First-principles data

With PBE0, we obtain for chalcopyrite ZnGeAs₂ a volume of the unit cell (Z = 4) of 363.4 Å³.

Calculations on PbHfO₃ (Ima2) with SevenNet-l3i5 (machine-learned potential) yield a volume of the unit cell (20 atoms) of 311.2 Å³.

Calculations on BaGa2Al2O7 (R32) with r2SCAN meta-GGA yield a volume of the unit cell (hexagonal axes) of 655.3 Å³ and a number of formula units Z of 3.

With HISS, we obtain for Sn2Si3 (Imm2) a volume of the unit cell (20 atoms) of 502.1 Å³ and a volume per atom of 25.11 Å³.

With r2SCAN meta-GGA, we obtain for CoV2O6 (C2) a volume of the unit cell of 392.6 Å³, a number of atoms in the cell of 18 and a volume per atom of 21.81 Å³.

Calculations on CaLaAuGa (F4̄3m) with PET-OMat-S (machine-learned potential) yield a volume of the unit cell (Z = 4) of 415.0 Å³.

With PET-MAD-S 1.6 (machine-learned potential), we obtain for ordered Sc₀.₂₅Al₀.₇₅N (Pm3̄m) a volume of the unit cell (8 atoms) of 73.12 Å³.

With PET-MAD-S 1.6+D3(BJ) (machine-learned potential), we obtain for FrRbAg2TeSe (C2/m) a volume of the unit cell of 801.8 Å³ and a number of formula units Z of 4.

With PBE+D3(BJ), we obtain for Bi2S3 (R-3m) a volume of the unit cell (hexagonal axes) of 381.2 Å³ and a number of formula units Z of 3.

Calculations on Ca₃SbP (Cm) with r²SCAN+rVV10 yield a volume of the unit cell of 620.8 Å³, a number of atoms in the cell of 20 and a volume per atom of 31.04 Å³.

With PET-MAD-S 1.6+D3(BJ) (machine-learned potential), we obtain for Ba2SrNb2O8 (R-3m) a volume of the unit cell (hexagonal axes) of 651.7 Å³ and a number of atoms in the cell of 39.

Calculations on Ta₃VC₄ (Pm3̄m) with GGA-PBEsol yield a volume of the unit cell (Z = 1) of 84.07 Å³.

With r2SCAN meta-GGA, we obtain for Sr₂Pd₃ZnGa₄ (P4̄m2) a volume of the unit cell of 200.4 Å³ and a number of atoms in the cell of 10.

Calculations on Cs2PbCl4Br2 (I4/mmm) with MS-PBEl yield a volume of the unit cell of 714.8 Å³ and a number of formula units Z of 2.

Calculations on Ca₂Pd₃As (R3̄m) with TM yield a volume of the unit cell (hexagonal axes, 18 atoms) of 332.9 Å³.

Calculations on NbMoRuNi (P-1) with GGA-PBEsol yield a volume of the unit cell (Z = 1) of 56.05 Å³ and a volume per atom of 14.01 Å³.

Calculations on Mg₄ZnS₃Se₂ (Cm) with r²SCAN+D4 yield a volume of the unit cell of 462.7 Å³ and a number of atoms in the cell of 20.

Calculations on Cs₃Mo₂Cl₉ (R3m) with r²SCAN+rVV10 yield a volume of the unit cell (hexagonal axes, Z = 3) of 1191 Å³.

Calculations on In₄Al₅GaAs₈Bi₂ (C2) with PET-OMat-S (machine-learned potential) yield a volume of the unit cell (40 atoms) of 1109 Å³.

Calculations on Ir₄Pd₂InGa₅ (I4/mmm) with HSE06 hybrid DFT yield a volume of the unit cell of 350.3 Å³, a number of formula units Z of 2 and a volume per atom of 14.60 Å³.

With r2SCAN meta-GGA, we obtain for KNi₂Cu₂Sn₂ (R3̄m) a volume of the unit cell (hexagonal axes) of 418.9 Å³ and a number of atoms in the cell of 21.

Calculations on Gd₂O₃ (P4̄m2) with rigid-ion Morse (force field) yield a volume of the unit cell (5 atoms) of 88.31 Å³ and a volume per atom of 17.66 Å³.

Calculations on TlPbI₃ (Cmcm) with BEEF-vdW yield a volume of the unit cell (20 atoms) of 912.8 Å³ and a volume per atom of 45.64 Å³.

With GGA-PBEsol, we obtain for Ag₂HgGeSeTe₃ (Ama2) a volume of the unit cell of 956.5 Å³ and a number of formula units Z of 4.

With r²SCAN+rVV10, we obtain for Rb₂PaU₂Se₆ (C2/m) a volume of the unit cell of 751.5 Å³ and a number of formula units Z of 2.

Calculations on Ni2Pd4Au3In3 (P3m1) with GGA-PBEsol yield a volume of the unit cell of 189.7 Å³ and a number of atoms in the cell of 12.

Calculations on YSbF₈ (P1̄) with r²SCAN+rVV10 yield a volume of the unit cell (10 atoms) of 126.6 Å³.

With HSE06 hybrid DFT, we obtain for Al₃B₂P₅ (Imm2) a volume of the unit cell of 331.3 Å³ and a number of atoms in the cell of 20.

With r²SCAN+rVV10, we obtain for LiGaSe2 (I-42d) a volume of the unit cell of 367.7 Å³ and a number of atoms in the cell of 16.

Calculations on MgTaAg₆ (P4/mmm) with HSE06 hybrid DFT yield a volume of the unit cell of 142.7 Å³ and a number of atoms in the cell of 8.

With PET-OMat-S (machine-learned potential), we obtain for Fe2CoPd (P4/mmm) a volume of the unit cell of 50.71 Å³ and a number of atoms in the cell of 4.

With GGA-PBE, we obtain for MgZn₂O₃ (Pmm2) a volume of the unit cell of 147.2 Å³ and a number of formula units Z of 2.